{"formula": "Ba2SnMo2N4", "sg": "P4/mnc", "xc": "DFT (r2SCAN)", "total spin moment [μB/formula unit]": 0.00}
{"formula": "Ca5LaCo6N6", "sg": "P2_1/m", "xc": "DFT (r2SCAN)", "total spin moment [μB/formula unit]": 0.00}
{"formula": "CrMn2Ga", "sg": "P4/mmm", "xc": "vdW-DF2", "remark": "doubtful", "total spin moment [μB/formula unit]": 2.56}
{"formula": "BePtF6", "sg": "R-3", "xc": "DFT (r2SCAN)", "total spin moment [μB/formula unit]": 0.00}
{"formula": "C14H22CuN4", "sg": "P-1", "xc": "r²SCAN+D3(BJ)", "remark": "another spin order may be lower", "total spin moment [μB/formula unit]": 1.00}
{"formula": "Sr2ZnO2(SeO4)", "sg": "P2_1/c", "xc": "DFT (r2SCAN)", "total spin moment [μB/formula unit]": 0.00}
{"formula": "Ge4S5", "sg": "P-3m1", "xc": "DFT-PBEsol", "total spin moment [μB/formula unit]": 0.00}
{"formula": "Li2NiMnO4", "sg": "P2/m", "xc": "r²SCAN+U", "total spin moment [μB/formula unit]": 0.00}